Pd3Te2 in Cmcm; PBEsol; net magnetic moment per formula unit 0.00 μB